Compound; Symmetry; System; Method; Remark; Result
K4ZnAs2; R-3m; interstitial As; r2SCAN+rVV10 with HSE06 band edges; further charges may be stable; number of unpaired electrons (q = 0) 1
Ba2MgMoO6; Fm-3m; interstitial H; r2SCAN with HSE06 band edges; further charges may be stable; "number of unpaired electrons (q = +1) 0.00; number of unpaired electrons (q = 0) 1"
half-Heusler HfNiSn; -; N on the Sn site (N_Sn); r2SCAN with HSE06 band edges; further charges may be stable; "number of unpaired electrons (q = +1) 0.00; number of unpaired electrons (q = 0) 1; number of unpaired electrons (q = -1) 0.00"
Ag2TeO3; P21/c; Ag vacancy (V_Ag), site 4e at 0.26 0.75 0.89; r2SCAN with HSE06 band edges; further charges may be stable; "number of unpaired electrons (q = 0) 1; number of unpaired electrons (q = -1) 0.00"
Ca3Al2As4; C2/c; native As interstitial (As_i); r2SCAN with HSE06 band edges; -; "number of unpaired electrons (q = +1) 0.00; number of unpaired electrons (q = 0) 1; number of unpaired electrons (q = -1) 0.00"
Tl3VSe4; I-43m; antisite Tl on the Se sublattice (Tl_Se); r2SCAN+rVV10 with HSE06 band edges; -; "number of unpaired electrons (q = +2) 1; number of unpaired electrons (q = +1) 2; number of unpaired electrons (q = 0) 3; number of unpaired electrons (q = -1) 2; number of unpaired electrons (q = -2) 1"
Cd4Te3Se; P-43m; interstitial Se; r2SCAN+rVV10 with HSE06 band edges; -; "number of unpaired electrons (q = +2) 0.00; number of unpaired electrons (q = +1) 1; number of unpaired electrons (q = 0) 0.00"
YAB (YAl3(BO3)4); -; Be on the B site (Be_B), site 9e at 0.56 0 0.5; r2SCAN with HSE06 band edges; further charges may be stable; "number of unpaired electrons (q = 0) 1; number of unpaired electrons (q = -1) 0.00"